{"compound": "CoGaAlO4", "space_group": "P4122", "method": "r²SCAN+U", "E_hull [meV atom⁻¹]": 4, "volumetric mass density [g/cm³]": 5.23}
{"compound": "Ba2HfS4", "space_group": "P21/m", "method": "r²SCAN+rVV10", "E_hull [meV atom⁻¹]": 100, "cohesive energy (E_coh) [eV/atom]": 5.51, "volumetric mass density [g/cm³]": 4.64, "formation energy E_f calculated with spin–orbit coupling (SOC) [eV/atom]": -2.161}
{"compound": "NpAc2Tl2S6", "space_group": "C2/m, No. 12", "method": "r²SCAN+rVV10", "E_hull [meV atom⁻¹]": 122, "cohesive energy (E_coh) [eV/atom]": 4.97, "volumetric mass density [g/cm³]": 6.19, "formation energy E_f calculated with spin–orbit coupling (SOC) [eV/atom]": -1.683}
{"compound": "Cu2Ba2TeSeF2", "space_group": "P4mm, No. 99", "method": "DFT (r2SCAN)", "E_hull [meV atom⁻¹]": 7, "cohesive energy (E_coh) [eV/atom]": 4.49, "volumetric mass density [g/cm³]": 6.17, "formation energy E_f calculated with spin–orbit coupling (SOC) [eV/atom]": -2.186}